When C on O's site next to S on O's site in β-Ga2O3 in C2/m is calculated with PBE0, the transition level above valence band (+2/0) is 2.30 eV. We ran HSE06 hybrid DFT on a Ti interstitial in monoclinic Ti₂Sr₅N₆ in C2/c, monoclinic (remark: further charges may be stable) and found that its transition level above valence band (+1/0) is 2.32 eV and its transition level below conduction band (+1/0) is 0.27 eV. When N on O's site in corundum-type In2O3 in R-3c is calculated with HSE06 hybrid DFT, the transition level above valence band (+3/+2) is 1.09 eV, the transition level below conduction band (+3/+2) is 1.65 eV, the transition level above valence band (0/-1) is 2.16 eV and the transition level below conduction band (0/-1) is 0.58 eV. We ran r2SCAN with HSE06 band edges on an O monovacancy in antiperovskite Na₃OCl (remark: further charges may be stable) and found that its transition level above valence band (+2/+1) is 1.84 eV, its transition level below conduction band (+2/+1) is 1.74 eV, its transition level above valence band (+1/0) is 2.78 eV and its transition level below conduction band (+1/0) is 0.80 eV. We ran r2SCAN with HSE06 band edges on Pb on Bi's site in SrBiO2Br in Cmcm and found that its transition level above valence band (0/-1) is 1.42 eV and its transition level below conduction band (0/-1) is 2.83 eV. When O replacing Sb in cubic potassium cesium antimonide is calculated with HSE06 hybrid DFT, the transition level above valence band (+1/0) is 0.96 eV and the transition level below conduction band (+1/0) is 0.81 eV. We ran DD-RSH-CAM on Li on Zn's site in Mg3ZnS4 in P-43m (remark: further charges may be stable) and found that its transition level above valence band (+1/-1) is 1.30 eV and its transition level below conduction band (+1/-1) is 3.80 eV. When K replacing Ba in orthorhombic BaSbO₂Cl in Cmcm, orthorhombic is calculated with r2SCAN with HSE06 band edges (remark: further charges may be stable), the transition level above valence band (0/-1) is 0.86 eV and the transition level below conduction band (0/-1) is 3.12 eV. We ran PBE0 on the complex formed by Y replacing Zr and Ta replacing Hf in ordered Hf₀.₅Zr₀.₅O₂ in Pc, monoclinic (an ordered alloy) (remark: some electrons of Ta_Hf–Y_Zr(-3) may be the host's own) and found that its transition level above valence band (-1/-3) is 5.64 eV. We ran r2SCAN+rVV10 with HSE06 band edges on an In monovacancy in rhombohedral InScSe₂ in R3m, rhombohedral and found that its transition level above valence band (0/-1) is 0.00 eV and its transition level below conduction band (0/-1) is 0.39 eV. When Te on Ga's site in Ga2TeS2 in I41md is calculated with HSE06 hybrid DFT (remark: further charges may be stable), the transition level above valence band (+3/+1) is 0.07 eV, the transition level below conduction band (+3/+1) is 2.94 eV, the transition level above valence band (+1/0) is 0.95 eV, the transition level below conduction band (+1/0) is 2.06 eV, the transition level above valence band (0/-1) is 1.20 eV and the transition level below conduction band (0/-1) is 1.82 eV. We ran DD-RSH-CAM on Al on Be's site in BeZnSn2As4 in I-4 and found that its transition level above valence band (+1/0) is 1.22 eV and its transition level below conduction band (+1/0) is 0.00 eV. When Fe replacing Sc in double perovskite ScCa₂SbO₆ is calculated with r2SCAN with HSE06 band edges (remark: further charges may be stable), the transition level above valence band (-1/-3) is 5.24 eV and the transition level below conduction band (-1/-3) is 0.54 eV. When F replacing O in triclinic HfNa₂Si₂O₇ in P1̄, triclinic (site 2i at 0.39 0.37 0.66) is calculated with r2SCAN with HSE06 band edges, the transition level above valence band (+1/-1) is 5.18 eV and the transition level below conduction band (+1/-1) is 1.30 eV. When a Sr monovacancy in rhombohedral ordered Sr₀.₅Ca₀.₅F₂ in R3̄m, rhombohedral is calculated with r2SCAN with HSE06 band edges (remark: further charges may be stable), the transition level above valence band (+1/0) is 1.09 eV, the transition level below conduction band (+1/0) is 7.95 eV, the transition level above valence band (0/-1) is 1.57 eV, the transition level below conduction band (0/-1) is 7.47 eV, the transition level above valence band (-1/-2) is 1.85 eV and the transition level below conduction band (-1/-2) is 7.19 eV. When an O interstitial in orthorhombic magnesium selenate in Pnma, orthorhombic is calculated with DD-RSH-CAM, the transition level above valence band (+2/+1) is 2.39 eV, the transition level below conduction band (+2/+1) is 6.05 eV, the transition level above valence band (+1/0) is 3.10 eV, the transition level below conduction band (+1/0) is 5.34 eV, the transition level above valence band (0/-2) is 5.71 eV and the transition level below conduction band (0/-2) is 2.73 eV. When a vacancy of Al next to a vacancy of As in zinc-blende AlAs in F-43m is calculated with HSE06 hybrid DFT, the transition level above valence band (+2/+1) is 0.22 eV, the transition level below conduction band (+2/+1) is 1.87 eV, the transition level above valence band (+1/0) is 0.56 eV, the transition level below conduction band (+1/0) is 1.53 eV, the transition level above valence band (0/-2) is 1.20 eV and the transition level below conduction band (0/-2) is 0.89 eV. When an Al interstitial in orthorhombic magnesium thioaluminate in Pnma, orthorhombic is calculated with r2SCAN with HSE06 band edges (remark: further charges may be stable), the transition level above valence band (+3/+1) is 2.30 eV and the transition level below conduction band (+3/+1) is 1.76 eV. We ran DD-RSH-CAM on interstitial H in trigonal ordered Mg₀.₅Cd₀.₅Te in P3m1, trigonal and found that its transition level above valence band (+1/-1) is 1.48 eV and its transition level below conduction band (+1/-1) is 1.31 eV. When La vacancy in La2ScAlO6 in P21/c is calculated with r2SCAN with HSE06 band edges (remark: further charges may be stable), the transition level above valence band (-2/-3) is 1.34 eV and the transition level below conduction band (-2/-3) is 4.57 eV. We ran r2SCAN+rVV10 with HSE06 band edges on a Te antisite on the Zn site in monoclinic Zn₃Te₂Se in Cc, monoclinic (site 4a at 0.03 0.42 0.02) and found that its transition level above valence band (-1/-2) is 1.66 eV and its transition level below conduction band (-1/-2) is 0.57 eV. We ran r2SCAN with HSE06 band edges on a B monovacancy in okayamalite (Ca₂SiB₂O₇) (remark: further charges may be stable) and found that its transition level above valence band (-1/-2) is 3.23 eV, its transition level below conduction band (-1/-2) is 4.49 eV, its transition level above valence band (-2/-3) is 4.19 eV and its transition level below conduction band (-2/-3) is 3.54 eV. We ran r2SCAN with HSE06 band edges on C replacing N in rhombohedral Ag₃NSeO₃ in R3c, rhombohedral and found that its transition level above valence band (0/-1) is 1.25 eV and its transition level below conduction band (0/-1) is 0.61 eV. When interstitial H in delafossite silver indium oxide in R3̄m, rhombohedral is calculated with r2SCAN with HSE06 band edges, the transition level above valence band (+1/0) is 1.56 eV and the transition level below conduction band (+1/0) is 0.06 eV. When K replacing Ba in monoclinic TiMg₃BaN₄ in Cm, monoclinic is calculated with r2SCAN with HSE06 band edges (remark: further charges may be stable), the transition level above valence band (0/-1) is 0.58 eV and the transition level below conduction band (0/-1) is 2.75 eV. We ran r2SCAN with HSE06 band edges on Ba vacancy in BaZnO2 in P3121 (remark: further charges may be stable) and found that its transition level above valence band (-1/-2) is 1.00 eV and its transition level below conduction band (-1/-2) is 2.93 eV. When Ba replacing K in hexagonal HfK₂H₆ in P6̄2m, hexagonal is calculated with r2SCAN with HSE06 band edges (remark: further charges may be stable), the transition level above valence band (+1/0) is 4.06 eV and the transition level below conduction band (+1/0) is 0.82 eV. We ran HSE06 hybrid DFT on a Ca antisite on the Sn site in cubic SnCa₆O₈ in Fm3̄m, cubic (remark: further charges may be stable) and found that its transition level above valence band (-1/-2) is 1.49 eV and its transition level below conduction band (-1/-2) is 3.42 eV. We ran HSE06 hybrid DFT on Sm replacing Ag in tetragonal ZnAg₂SiSe₄ in I4̄, tetragonal (site 2c at 0 0.5 0.25) (remark: further charges may be stable; 4f levels left out) and found that its transition level above valence band (+2/+1) is 1.54 eV and its transition level below conduction band (+2/+1) is 0.43 eV. When Li replacing Sr in rhombohedral SrZr₄As₆O₂₄ in R3̄, rhombohedral is calculated with r2SCAN with HSE06 band edges, the transition level above valence band (0/-1) is 1.53 eV and the transition level below conduction band (0/-1) is 4.87 eV. We ran HSE06 hybrid DFT on an As monovacancy in CaAl2Si2-type Cd₂BaAs₂ (remark: further charges may be stable) and found that its transition level above valence band (+1/0) is 0.98 eV and its transition level below conduction band (+1/0) is 0.00 eV. When Hf on La's site next to a vacancy of O in hexagonal La2O3 in P-3m1 is calculated with r2SCAN meta-GGA, the transition level above valence band (+3/+2) is 3.24 eV and the transition level above valence band (+2/+1) is 3.62 eV.